compound	space group	case	functional	remark	result
ordered Au₂In₀.₅Al₀.₅	C2/m, No. 12	-	r2SCAN	-	EFG tensor eigenvalue Vzz for In -7.66 ×10²¹ V/m²; ηQ(In) 0.29; magnitude of e²qQ/h at the In site 143 MHz; highest-frequency In NQR line 23.7 MHz; EFG tensor eigenvalue Vzz for Al -2.08 ×10²¹ V/m²; ηQ(Al) 0.12
Ba2ZnGe2	C2/m	-	r2SCAN	-	nearest-neighbour Ge–Ge distance 2.53 Å; minimum Zn–Ge interatomic distance 2.61 Å; minimum Ba–Ge interatomic distance 3.33 Å
Y₈Sn₃AsTe₄	R3̄m, No. 166	-	r²SCAN+rVV10	-	occupied Te 5p band center relative to the Fermi level -3.97 eV
Ca₃NiAl₃Sn₂	P6̄2m, No. 189	-	r2SCAN	-	unscreened Drude plasma frequency ħω_p 3.34 eV; smallest principal Drude plasma energy ħω_p 2.97 eV; lowest plasmon energy 13.28 eV; LSPR quality factor −ε′/ε″ (λ = 633 nm) 0.07; solar energy absorption of an opaque layer 45 %; T_lum (film thickness 10 nm) 24 %
amorphous HfO₂–Lu₂O₃ (66.7 mol% HfO₂, 33.3 mol% Lu₂O₃)	-	-	r²SCAN+rVV10	a learned potential made the glass; this method failed its lab check; its conductivities tend to be low	AF thermal conductivity at 600 K 0.864 W/mK
InGa₂AlAs₄	Cm, No. 8	in the unit cell of InGa₂AlP₄	PBEsol	without LO-TO splitting	ω_max(Γ) 402 cm⁻¹
Rb₆CrF₁₂	P1̄, No. 2	-	r2SCAN	-	EFG tensor eigenvalue Vzz for Cr -11.5 ×10²¹ V/m²; ηQ(Cr) 0.10; magnitude of e²qQ/h at the Cr site 41.8 MHz; highest-frequency Cr NQR line 20.9 MHz
orthorhombic Sr2Ge	Pnma	holes	r²SCAN + SOC	The undoped crystal's own electrons and holes change the coefficient by 10 μV/K or more up to 10¹⁸ per cm³ at 600 K and up to 10¹⁹ at 900 K, and the second set's often at heavier doping and lower temperature too. Those values, of which some even have their sign reversed, hang on the gap, and on giving electrons and holes the same relaxation time. r2SCAN usually makes a gap too narrow	maximum power factor divided by relaxation time at 300 K 11 ×10¹⁰ W/(m K² s); maximum power factor divided by relaxation time at 600 K 19 ×10¹⁰ W/(m K² s); maximum power factor divided by relaxation time at 900 K 24 ×10¹⁰ W/(m K² s)
amorphous Ge17Te45Se38	-	-	r²SCAN with HSE06's shift	a learned potential made the glass	refractive index at 1550 nm 3.536
Sc₄RhGa₁₂	Im3̄m, No. 229	-	r2SCAN	-	electron–phonon coupling constant λ 0.33; share of the total EPC constant due to the three lowest-frequency phonon branches 13 %; superconducting critical temperature Tc 0.00 K; Tc (anisotropic) 0.00 K; electronic specific heat coefficient γ including electron-phonon enhancement 13 mJ/(K² mol of formula units); N(EF) for both spins 0.25 per eV per atom
Sc7As2Te2	Imm2	-	LDA	doubtful: the average over energy may be far from the value at the Fermi level itself, and can even change the other way	density of states N(E) averaged over approximately EF ± 0.4 eV 1.062 states/eV per atom
TiRhCuAl	F4̄3m, No. 216	-	PBEsol	-	lowest optical-branch frequency at the BZ center (negative for an imaginary mode) 116.7 cm⁻¹
YAgAs₂	P4/nmm, No. 129	-	r2SCAN	-	maximum ρλ over the transport axes 315 ×10⁻¹⁶ Ω m²
MgNbRu₂	P4/mmm, No. 123	-	r2SCAN	-	mean Bader charge on magnesium atoms 1.59 e; mean Bader charge on niobium atoms 1.14 e; mean Bader charge on ruthenium atoms -1.37 e
CePt₃Al₂	P6/mmm, No. 191	-	r2SCAN	-	minimum Pt–Al interatomic distance 2.56 Å; minimum Ce–Al interatomic distance 3.24 Å
Sr3(BO3)2	R-3c	(10-11) surface, ending in O over SrBO, from the bulk band edges	r2SCAN	-	conduction band minimum below the vacuum level -1.13 eV